First-principles data

Calculations on oxygen-site arsenic (As_O) in beta-Ga₂O₃ (C2/m) (site 4i at 0.5 0 0.76, in the growth that favours it most) with r2SCAN with HSE06 band edges (remark: further charges may be stable) yield a defect formation energy E^f for a mid-gap Fermi level of 3.17 eV.
With a test of r2SCAN's magnetic order (no splitting calculated), we obtain for AlO₄Ru (P2/c) (remark: not an altermagnet) a mean AM spin splitting at the HSE06 level of 0.000 eV.
With PBEsol, we obtain for TiSiC2 (P-4m2) (+1.6% uniaxial strain along [100]) a lowest zone-centre optic mode frequency (negative when imaginary) of 256.1 cm^-1, an orientation-averaged phonon thermal conductivity at room temperature of 82.58 W/(m·K), a κ_lat ⊥ c at room temperature of 98.52 W/(m·K), a κ_ph ∥ c at room temperature of 50.70 W/(m·K) and an isotopically pure lattice thermal conductivity κ_pure at room temperature, averaged over x, y and z of 89.91 W/(m·K).
With r2SCAN+rVV10, we obtain for Cl₆CsNaNp (P3̄1c) a total magnetic moment per atom of 0.33 μ_B/atom.
Calculations on C7H13EuN2O12 (P-1) with HSE06 yield a theoretical E_g^dir of 2.96 eV.
Calculations on RaS (Fm-3m) with r2SCAN+rVV10 yield a CBM effective mass of 0.46 m_e.
With r2SCAN, we obtain for Ba₂O₇V₂ (010) (P1̄) (terminated by O over VO, from the bulk band edges) a conduction band minimum below the vacuum level of 3.23 eV.
With r2SCAN+U, we obtain for MnAl2TeO8 (Cmmm) a root-mean-square displacement of Mn along one axis at 298 K of 0.049 Å, a root-mean-square displacement of Al along one axis at 298 K of 0.058 Å, a root-mean-square displacement of Te along one axis at 298 K of 0.044 Å and a root-mean-square displacement of O along one axis at 298 K of 0.064 Å.
With r2SCAN+rVV10, we obtain for Ag₂Bi₂Ca (Cmcm) (remark: metallic, and in good metals electrons carry most of the heat) a ratio of bulk to shear moduli (K/G) of 2.65, a longitudinal wave velocity of 2.87 km s⁻¹, a speed of sound (transverse waves) of 1.44 km s⁻¹, an average elastic wave velocity v_m of 1.61 km s⁻¹, a T_D of 164 K and a κ_L,min of 0.37 W/(m·K).
With r2SCAN+rVV10, we obtain for Ba₂HP (P2₁/c) an electron effective mass at 12° from the a axis of 0.47 m_e, an electron effective mass along the b axis of 0.89 m_e and an electron effective mass m_e* at 12° from the (001) normal of 1.5 m_e.
With r2SCAN, we obtain for LaN₆NbTa₂ (P2₁/c) a formation energy from the elements of -1.35 eV atom⁻¹.
Calculations on AgCuLa₂ (Pmn2₁) with r2SCAN yield an energy width ΔE of the hyperbolic window of 0.00 eV and an average interband contribution to Im(ε) in the 800–2500 nm range of 48.
With r2SCAN, we obtain for Na3LiMo2O8·6H2O (R3c) a shear modulus of elasticity of 15.8 GPa, a modulus of elasticity in tension of 40.6 GPa, a negative ratio of transverse to axial strain of 0.28, a crystallographic density D_x of 2.50 g/cm³, a K of 31.3 GPa and an elastic anisotropy (universal index) of 0.15.
With HSE06, we obtain for BaISb (Cmcm) a theoretical energy band gap of 0.00 eV.
Calculations on Li3P7 (P212121) with r2SCAN shifted to the HSE06 gap yield a RI (long-wavelength limit) of 2.69, an ion-clamped dielectric constant of 7.22, a refractive index n (λ = 589 nm) of 2.94, an optical birefringence (λ → ∞) of 0.017, a birefringence at 589 nm of 0.023 and a photon energy hν at the 1 per micron onset of direct absorption of 2.68 eV.
With r2SCAN with HSE06 band edges, we obtain for a nitrogen-site vacancy (V_N) in cubic antiperovskite Ca₃NP (remark: further charges may be stable; The perfect crystal gains by a distortion that a defect or a carrier set off in another calculation, so it is probably unstable at 0 K, and these numbers are for the undistorted form) a number of unpaired electrons (q = +2) of 1 and a number of unpaired electrons (q = +1) of 0.00.
With r2SCAN+SOC, we obtain for LaGa6Si (P4/mmm) an atomic volume of 19.7 Å³ per atom.
With r2SCAN, we obtain for ordered Hf₀.₅Ti₀.₅Zn₂Al₃ (I4̄2m) a formation energy from the elements of -0.13 eV atom⁻¹.
With HSE06 + SOC, we obtain for Au3SbS3 (R3c) an intrinsic electrical conductivity in the a direction divided by the relaxation time at 900 K of 5.2e-05 ×10¹⁸ per Ω m s and a σ_c/τ (undoped, 900 K) of 6.2e-05 ×10¹⁸ per Ω m s.
Calculations on OZr₂ (Pnnm) with r2SCAN yield a shear modulus of elasticity of 102 GPa, a modulus of elasticity in tension of 254 GPa, a negative ratio of transverse to axial strain of 0.24, a crystallographic density D_x of 6.92 g/cm³, a K of 165 GPa and an elastic anisotropy (universal index) of 0.02.
With HSE06+BSE, we obtain for hexagonal La2O3 (P-3m1) (+3% uniaxial strain along [11-20]) (remark: doubtful) a binding energy E_b of the lowest-energy direct exciton of 0.502 eV, a lowest bright exciton energy of 4.952 eV and a BSE refractive index at 589 nm of 2.201. When unstrained La2O3 (P-3m1) is measured, the refractive index is 1.89 (at 2000 nm).
With r2SCAN+rVV10, we obtain for GaSc₃Se₃Te₃ (Pm) a lowest zone-centre optic mode frequency (negative when imaginary) of 43.89 cm^-1.
Calculations on orthorhombic S₂Si with r2SCAN+rVV10 yield a bandgap pressure coefficient α_P of -174 meV/GPa, a theoretical ∂E_g/∂(ln V) of 2.13 eV, a theoretical a_V (lowest direct gap) of 1.26 eV and a K of 12.2 GPa.
With r2SCAN+rVV10 with HSE06 band edges, we obtain for a selenium-site vacancy (V_Se) in ordered W₀.₈₇₅Mo₀.₁₂₅Se₂ (P6̄m2) (site 6n at 0.5 0.5 0.37) a FWHM at room temperature of the luminescence from hole capture by a centre of charge -1 of 0.18 eV.